{"formula": "Ti2AlB2", "sg": "P-6m2", "case": "spin-orbit: if heavy", "xc": "linear response in r²SCAN", "electron-phonon coupling strength": 0.19}
{"formula": "Zr4InGa", "sg": "P4/mcc", "xc": "r2SCAN", "avg. Im ε_inter for λ from 800 to 2500 nm": 31}
{"formula": "Ba4SeS2Te", "sg": "Pmmm", "xc": "r2SCAN", "maximum distance from S to its first-shell neighbors [Å]": 3.353}
{"formula": "RaSn3", "sg": "P63/mmc", "xc": "r2SCAN", "formation energy from the elements [eV atom⁻¹]": -0.4}